Simulation summary

compound; symmetry; system; functional; remark; result
wurtzite CdTe; P63mc; F_Te center; r2SCAN+rVV10 with HSE06 band edges; -; PL band width W(300 K) for hole capture by the -1 state 0.34 eV
Ba2TiS4; P21/m; P on S's site, site 2e at 0.63 0.25 0.95; r2SCAN+rVV10 with HSE06 band edges; -; full width at half maximum of the emission band at 300 K for electron capture at charge 0 0.44 eV
tetragonal Ba2ZnF6; I4/mmm; O_F center, Wyckoff position 4c at (0, 0.5, 0); r2SCAN with HSE06 band edges; -; full width at half maximum of the emission band at 300 K for electron capture at charge 0 0.72 eV
monoclinic Bi2(SeO3)3; P21/c; Sn_Bi center, 4e Wyckoff site, (x, y, z) = (0.33, 0.13, 0.69); r2SCAN with HSE06 band edges; -; full width at half maximum of the emission band at 300 K for electron capture at charge 0 0.72 eV
orthorhombic Ba4AgAuO6; Cmcm; Ag_Ba center, 8e Wyckoff site, (x, y, z) = (0.35, 0, 0); r2SCAN with HSE06 band edges; -; PL band width W(300 K) for hole capture by the -3 state 0.49 eV
rhombohedral Mg3TeO6; R3; Cl_O center, site 9b, x/a = 0.05, y/b = 0.37, z/c = 0.28; r2SCAN with HSE06 band edges; -; PL band width W(300 K) for hole capture by the 0 state 0.78 eV
rhombohedral BaMg3(CO3)4; R32; La_Ba center; r2SCAN with HSE06 band edges; further charges may be stable; PL band width W(300 K) for hole capture by the -1 state 1.02 eV
orthorhombic AlF3; Cmcm; Be_Al center, crystallographic site 4a located at 0, 0, 0; r2SCAN with HSE06 band edges; further charges may be stable; full width at half maximum of the emission band at 300 K for electron capture at charge 0 0.96 eV
M-HoTaO4; -; N_O center, at (0.24, 0.47, 0.21), Wyckoff 8f; r2SCAN with HSE06 band edges; -; full width at half maximum of the emission band at 300 K for electron capture at charge 0 0.68 eV
monoclinic BaZnGaF7; P21/c; Tb_Ba center; r2SCAN with HSE06 band edges; -; PL band width W(300 K) for hole capture by the 0 state 0.97 eV
orthorhombic TiSn3O8; Immm; Al_Ti center; DD-RSH-CAM; further charges may be stable; full width at half maximum of the emission band at 300 K for electron capture at charge 0 0.75 eV
monoclinic Sr3B6O11F2; P21; S_F center, crystallographic site 2a located at 0.37, 0.92, 0.39; r2SCAN with HSE06 band edges; -; full width at half maximum of the emission band at 300 K for electron capture at charge 0 0.70 eV
orthorhombic Ga5P3Se3; Pmm2; V_Se center, site 1b, x/a = 0, y/b = 0.5, z/c = 0.26; r2SCAN with HSE06 band edges; -; PL band width W(300 K) for hole capture by the -1 state 0.27 eV
tetragonal Zn3BeS4; I-42m; S_i center; r2SCAN with HSE06 band edges; -; PL band width W(300 K) for hole capture by the -2 state 0.60 eV
monoclinic Ga2O3; -; Bi_Ga center, lattice site 4i, frac. coords [0.34, 0, 0.19]; DD-RSH-CAM; further charges may be stable; PL band width W(300 K) for hole capture by the +1 state 0.74 eV
m-ZrO2; -; Co_Zr center; r2SCAN with HSE06 band edges; -; full width at half maximum of the emission band at 300 K for electron capture at charge -1 0.61 eV
monoclinic TeSe5; C2; O_Se center, Wyckoff position 4c at (0.11, 0.62, 0.82); r2SCAN+rVV10 with HSE06 band edges; -; full width at half maximum of the emission band at 300 K for electron capture at charge -1 0.26 eV
monoclinic La2Ti2O7; -; V_O center, crystallographic site 2a located at 0.4, 0.76, 0.06; DD-RSH-CAM; further charges may be stable; PL band width W(300 K) for hole capture by the +1 state 0.77 eV
monoclinic ScWN3; P21/m; Sc_W center; r2SCAN with HSE06 band edges; further charges may be stable; full width at half maximum of the emission band at 300 K for electron capture at charge -2 0.49 eV
tetragonal Mg2ZnN2; I4/mmm; Cr_Mg center; r2SCAN with HSE06 band edges; further charges may be stable; full width at half maximum of the emission band at 300 K for electron capture at charge +3 0.37 eV
monoclinic CoNbO4; C2/m; N_O center, lattice site 4i, frac. coords [0.26, 0, 0.64]; r2SCAN with HSE06 band edges; -; PL band width W(300 K) for hole capture by the -1 state 0.42 eV
cubic ZnTe; F-43m; Zn_Te center; HSE06; -; PL band width W(300 K) for hole capture by the 0 state 0.35 eV
rhombohedral AuOF; R-3; N_O center; r2SCAN with HSE06 band edges; -; PL band width W(300 K) for hole capture by the -1 state 0.45 eV
orthorhombic ordered GeSe0.5S0.5; Pmc21; V_Se center; r2SCAN+rVV10 with HSE06 band edges; -; full width at half maximum of the emission band at 300 K for electron capture at charge +1 0.36 eV
tetragonal AgGaSiSe4; I-4; Sn_Ga center; r2SCAN+rVV10 with HSE06 band edges; -; PL band width W(300 K) for hole capture by the 0 state 0.38 eV
LaSb5O12; R-3m; N on O's site, site 18h at 0.13 0.87 0.72; r2SCAN with HSE06 band edges; -; full width at half maximum of the emission band at 300 K for electron capture at charge 0 0.60 eV
monoclinic Ba4Ga2O7; P21/c; V_Ba center, 4e Wyckoff site, (x, y, z) = (0.25, 0.55, 0.79); r2SCAN with HSE06 band edges; -; full width at half maximum of the emission band at 300 K for electron capture at charge -1 0.64 eV
B-Ta2O5; C2/c; Ga on Ta's site; HSE06; further charges may be stable; full width at half maximum of the emission band at 300 K for electron capture at charge -1 0.82 eV
Li4UO5; I4/m; Ta on U's site; r2SCAN with HSE06 band edges; -; full width at half maximum of the emission band at 300 K for electron capture at charge 0 0.70 eV
YAG (Y3Al5O12); Ia-3d; interstitial Al; r2SCAN with HSE06 band edges; further charges may be stable; PL band width W(300 K) for hole capture by the +2 state 0.92 eV
SrLaMgTaO6; Pc; Co on Mg's site; r2SCAN with HSE06 band edges; further charges may be stable; full width at half maximum of the emission band at 300 K for electron capture at charge +2 0.55 eV
orthorhombic CuNbS3; Pnma; vanadium at the niobium position; r2SCAN with HSE06 band edges; -; PL band width W(300 K) for hole capture by the -1 state 0.24 eV